First-principles data

Formula & Space group & Method & Remark & Result \\
\hline
Ca4O3F2 & C2/m & r2SCAN & - & bulk/shear modulus ratio 1.88; longitudinal speed of sound 6.96 km/s; shear wave velocity 3.88 km/s; average sound velocity 4.32 km/s; Debye temperature T_D 519 K; minimum lattice thermal conductivity κ_min 1.3 W/m-K \\
Sr4OI6 & P63mc & r²SCAN+rVV10 & - & nearest-neighbour bond length d(Sr–O) 2.38 angstrom; nearest-neighbour bond length d(Sr–I) 3.32 angstrom \\
La3Cu4Si4 & Immm, no. 71 & r2SCAN & - & volume per atom 19.1 Å3/atom \\
Mg4Ag3Ga & P4/mmm, no. 123 & PBEsol & - & ΔH_f -0.22 eV atom⁻¹ \\
La4BiSb2Se & P2/m, no. 10 & r²SCAN+rVV10 & metallic, and in good metals electrons carry most of the heat & bulk/shear modulus ratio 1.76; longitudinal speed of sound 3.95 km/s; shear wave velocity 2.25 km/s; average sound velocity 2.50 km/s; Debye temperature T_D 231 K; minimum lattice thermal conductivity κ_min 0.45 W/m-K \\
Ag2InAlTe4 & I-4, no. 82 & r²SCAN+rVV10 and r²SCAN & - & largest thickness-shear coupling k² 0.9 %; highest transverse thin-film piezoelectric coefficient e_31,f 0.14 C m⁻²; max. energy harvesting FoM 0.2 GPa \\
AgInGa4 & C2/m, no. 12 & r2SCAN & - & ratio of absorption cross-section to particle volume for a small sphere suspended in water at wavelengths of 400 to 700 nm 5.3 μm²/μm³; ratio of absorption cross-section to particle volume for a small sphere suspended in water at wavelengths of 700 to 1350 nm 1.5 μm²/μm³ \\
HfGeO4 & I41/a & HSE06 & doubtful: two programs disagree under PBEsol & mean nearest-neighbor separation 1.826 angstrom; minimum distance from O to its nearest neighbors 1.767 angstrom; longest O bond length in the first coordination shell 1.767 angstrom \\